1. InAg2Sb (P21/m): DFT (PBEsol) unit cell volume 169.7 Å³, number of atoms in the cell 8
2. HfTiNb2O8 (Cm): DFT (PBE) unit cell volume (24 atoms) 308.2 Å³
3. SrPbSn2O6 (Amm2): vdW-DF unit cell volume (20 atoms) 299.8 Å³, volume per atom 14.99 Å³
4. CsS3 (#2): DFT (PBEsol) unit cell volume (16 atoms) 481.6 Å³
5. Au4V (#87): PET-OMat-S (machine-learned potential) unit cell volume (Z = 2) 171.3 Å³
6. Ti7Sn16TeO48 (Cmmm): HSEsol unit cell volume 1639 Å³, number of atoms in the cell 144
7. wurtzite CdSe (P63mc): B3LYP unit cell volume (Z = 2) 121.7 Å³, volume per atom 30.43 Å³
8. ZnCd2Se2Te (#8): Stillinger-Weber (force field) unit cell volume (12 atoms) 333.4 Å³
9. Tl2SeCl4Br2 (#139): r2SCAN meta-GGA unit cell volume (18 atoms) 513.5 Å³
10. CaB6 (#221): r²SCAN+D3(BJ) unit cell volume 70.07 Å³, number of formula units Z 1
11. SnSrN2 (#122): r2SCAN meta-GGA unit cell volume (16 atoms) 271.9 Å³
12. Sn2Pt (#58): MS-B86bl unit cell volume 137.8 Å³, number of formula units Z 2, volume per atom 22.96 Å³
13. alpha-PbO2-type TiO2: CHGNet 0.3.0 (machine-learned potential) unit cell volume (12 atoms) 126.6 Å³
14. Zn2Sr2As3 (#12): r²SCAN+rVV10 unit cell volume (28 atoms) 661.6 Å³
15. VCaSe3 (#62): HSEsol unit cell volume 422.3 Å³, number of formula units Z 4
16. wurtzite ZnTe (#186): DFT-LDA unit cell volume (Z = 2) 106.6 Å³
17. skutterudite Ir2Sn3S3: r2SCAN meta-GGA unit cell volume (hexagonal axes, 96 atoms) 2014 Å³
18. Al3Pt (#63): r2SCAN meta-GGA unit cell volume (16 atoms) 238.7 Å³
19. C10F8 (P21/c): r²SCAN+D3(BJ) (remark: doubtful: two programs disagree under rVV10) unit cell volume (36 atoms) 433.4 Å³
20. Ga4NiTb (#63): DFT (PBE) unit cell volume (24 atoms) 415.9 Å³
21. Ta2LaO6 (#12): r2SCAN meta-GGA unit cell volume (Z = 2) 256.0 Å³
22. GeSi5 (#42): MACE-MPA-0 (machine-learned potential) unit cell volume (48 atoms) 1053 Å³
23. In2AgNi2Pd (#65): r2SCAN meta-GGA unit cell volume (12 atoms) 213.6 Å³, volume per atom 17.80 Å³
24. AuNaS3 (#15): PET-OMat-S (machine-learned potential) unit cell volume 513.5 Å³, number of formula units Z 4